Nb3Cr3Ga2 (Pmm2, #25) was studied in DFT (PBE), where its volume of the conventional unit cell equals 119.9 Å³ and its number of formula units Z equals 1.
Ge3P4 (P-43m, #215) was studied in DFT-LDA, where its volume of the unit cell equals 135.4 Å³ and its number of formula units Z equals 1.
ZrSnS2Te2 (P3m1) was studied in rVV10, where its cell volume V (Z = 1) equals 168.2 Å³ and its volume per atom equals 28.03 Å³.
SrIn2O4 (Cmcm, #63) was studied in r2SCAN meta-GGA, where its cell volume V (Z = 4) equals 375.8 Å³.
Within DFT (PBEsol), VRu3 (Imm2, #44) is found to have a unit cell volume (8 atoms) of 105.8 Å³ and a volume per atom of 13.23 Å³.
PbScO(AsO4) (C2/c, #15) was studied in r2SCAN meta-GGA, where its cell volume equals 450.9 Å³ and its number of formula units Z equals 4.
BaVO3 (P4mm, #99) was studied in r2SCAN+U, where its unit cell volume (Z = 1) equals 63.65 Å³ and its volume per atom equals 12.73 Å³.
Within PET-OMat-S (machine-learned potential), KPd2O3 (R-3m, #166) is found to have a unit-cell volume (hexagonal axes, 36 atoms) of 624.0 Å³.
Zn6SSeTe4 (Cm, #8) was studied in r2SCAN meta-GGA, where its cell volume V equals 647.9 Å³ and its number of formula units Z equals 2.
Within r2SCAN+U, Ba2Cu2FeF12 (P-1, #2) is found to have a volume of the unit cell (17 atoms) of 225.9 Å³ and a volume per atom of 13.29 Å³.
NaCa3SbO6 (C2/c, #15) was studied in r2SCAN meta-GGA, where its unit cell volume equals 590.5 Å³, its number of atoms in the cell equals 44 and its volume per atom equals 13.42 Å³.
Within rVV10, SnCl4 (P2/c, #13) is found to have a cell volume of 265.5 Å³ and a number of formula units Z of 2.
CrTiMoO6 (P21/c) was studied in r2SCAN+U, where its cell volume (36 atoms) equals 376.6 Å³.
Within r2SCAN0, GeHfO3 (R3m) is found to have a unit-cell volume (hexagonal axes, Z = 3) of 205.5 Å³ and a volume per atom of 13.70 Å³.
NiW (P4/mmm, #123) was studied in DFT-LDA, where its unit cell volume (Z = 1) equals 25.31 Å³ and its volume per atom equals 12.66 Å³.
Within r2SCAN meta-GGA, Co5B16 (Pmma, #51) is found to have a unit cell volume of 300.3 Å³ and a number of formula units Z of 2.
Ca2Ag3Ga4Al (P-4m2) was studied in r2SCAN meta-GGA, where its unit cell volume equals 202.5 Å³ and its number of formula units Z equals 1.
Sc2RuZn2 (I4/mmm, #139) was studied in BEEF-vdW, where its volume of the conventional unit cell equals 174.9 Å³, its number of atoms in the cell equals 10 and its volume per atom equals 17.49 Å³.
Within DFT-LDA, Al4PN2Sb (Pm, #6) is found to have a volume of the unit cell of 121.4 Å³ and a number of atoms in the cell of 8.
Within r2SCAN meta-GGA, Pb2ZnWO6 (Fm-3m, #225) is found to have a cell volume of 513.9 Å³, a number of formula units Z of 4 and a volume per atom of 12.85 Å³.
Within r2SCAN meta-GGA, KBiO3 (Pn-3) is found to have a conventional cell volume of 1012 Å³ and a number of formula units Z of 12.
PdPtGe2S8 (C2/m, #12) was studied in HSE06+D3, where its cell volume equals 464.3 Å³ and its number of formula units Z equals 2.
Al2HfO5 (Cmcm, #63) was studied in r2SCAN meta-GGA, where its cell volume V equals 353.3 Å³ and its number of formula units Z equals 4.
Within MACE-MPA-0 (machine-learned potential), Mg2Cd2STe3 (Pmm2, #25) is found to have a unit cell volume of 262.0 Å³, a number of atoms in the cell of 8 and a volume per atom of 32.75 Å³.
Within MACE-MPA-0 (machine-learned potential), V6AlSn (Pm-3, #200) is found to have a volume of the conventional unit cell (8 atoms) of 116.8 Å³.
Within SevenNet-l3i5 (machine-learned potential), IrCo3Pt (R3m, #160) is found to have a unit cell volume (hexagonal axes, Z = 3) of 194.6 Å³.
Within r2SCAN meta-GGA, LaOF (P4/nmm, #129) is found to have a unit-cell volume (Z = 2) of 85.34 Å³ and a volume per atom of 14.22 Å³.
AlScIn2N4 (R-3m, #166) was studied in DFT (PBEsol), where its cell volume V (hexagonal axes) equals 268.4 Å³ and its number of formula units Z equals 3.
CrWB2 (Amm2, #38) was studied in DFT-LDA, where its unit cell volume equals 73.06 Å³ and its number of atoms in the cell equals 8.
Re2C (P6_3/mmc, #194) was studied in r2SCAN meta-GGA, where its unit-cell volume equals 69.07 Å³ and its number of atoms in the cell equals 6.
Pt2Pd2GeSn (Pmmm, #47) was studied in DFT (PBEsol), where its unit-cell volume equals 105.6 Å³ and its number of atoms in the cell equals 6.
Within AM05, La2Zn4Ge2CN (C2/m, #12) is found to have a unit cell volume (20 atoms) of 337.2 Å³ and a volume per atom of 16.86 Å³.